Simulation summary

compound & theory & result \\
\hline
natrite (disodium carbonate) & MACE-MPA-0 (machine-learned potential) & conventional cell volume 294.0 Å³; number of formula units Z 4 \\
Cu3Au-type Pt$_3$Pb & HSE06 & volume of the conventional unit cell (4 atoms) 67.79 Å³ \\